Computed values

* RuPtO4 (space group Cmmm, #65), under an applied pressure of 2 GPa: SevenNet-0 (machine-learned potential) lowest zone-center optical phonon frequency (negative if imaginary) 101.4 cm^-1
* Mg2Cu3Al2 (space group R-3m, #166): r2SCAN formation enthalpy -0.16 eV per atom
* BaTa3Se6 (space group P63/mcm, #193): r2SCAN+rVV10 DOS at the Fermi level 0.40 per eV per atom
* CrGeSbO6 (space group P42nm): r2SCAN+U total magnetic moment per atom 0.00 Bohr magnetons per atom
* La5IrGe2 (space group Pbam, #55): r2SCAN V_zz(Ge) -3.41 ×10²¹ V/m², electric field gradient asymmetry η at the germanium nucleus 0.86, modulus of the germanium nuclear quadrupole coupling e²Qq/h 16.2 MHz, frequency of the uppermost Ge NQR line 2.52 MHz
* CaMg2Bi2 (space group P-3m1, #164), positive charge carriers (holes): HSE06+SOC thermoelectric power (TEP) at 900 K with doping of 1e+18 per cubic centimetre 36 μV K⁻¹, thermoelectric power (TEP) at 900 K with doping of 1e+19 per cubic centimetre 287 μV K⁻¹, thermoelectric power (TEP) at 900 K with doping of 1e+20 per cubic centimetre 154 μV K⁻¹
* hexagonal ScRuSi: r2SCAN worst-axis resistivity scaling figure of merit ρ_0 × λ 189 ×10⁻¹⁶ Ω m²
* BaAgScS3 (space group P21/m, #11): r2SCAN bulk modulus divided by modulus of rigidity 1.95, v_l 4.49 km/s, shear-wave speed c_s 2.48 km/s, average sound speed v_avg 2.76 km/s, Debye characteristic temperature 288 K, minimum lattice thermal conductivity 0.64 W/(m·K)
* Sc3Rh2PdSn3 (space group P-62m, #189): r2SCAN (remark: metallic, and in good metals electrons carry most of the heat) bulk modulus divided by modulus of rigidity 2.40, v_l 4.93 km/s, shear-wave speed c_s 2.55 km/s, average sound speed v_avg 2.85 km/s, Debye characteristic temperature 319 K, minimum lattice thermal conductivity 0.79 W/(m·K)
* LaTi0.75Y0.25O3 (space group Pnma, #62), random substitutional alloy: r2SCAN+U mean first-shell distance R for Ti–O pairs 2.07 Å, mean first-shell distance R for Y–O pairs 2.22 Å
* monoclinic NiP2: r2SCAN K_0 121 GPa
* SnReCl6 (space group P-3, #147): r2SCAN+rVV10 K_0 14 GPa